{"compound": "PbCd3S4", "space_group": "Cm, monoclinic", "system": "N atom occupying a S lattice site (next to 3 Cd), sublattice concentration 1/16", "method": "r²SCAN", "unit-cell parameter a [Å]": 14.90, "cell parameter along the b axis [Å]": 4.225, "c-axis lattice parameter [Å]": 6.916, "average distance from the impurity site to the 3 nearest atoms [Å]": 2.225, "ΔV_atom/V_atom [%]": -1.918}
{"compound": "Y3In5", "space_group": "Cmcm, orthorhombic", "method": "r²SCAN", "electron–phonon mass-enhancement parameter λ": 0.38, "partial λ of the lowest three phonon branches relative to λ_tot [%]": 16, "superconducting transition temperature [K]": 0.11, "T_c^aniso [K]": 0.12, "McMillan superconducting critical temperature [K]": 0.13, "Allen–Dynes T_c [K]": 0.13}